| Crystal | Theory | Remark | Dielectric constant κ (static) |
|---|---|---|---|
| non-crystalline Ge24Se19Te57 | r2SCAN meta-GGA | a learned potential made the glass | 20.387 |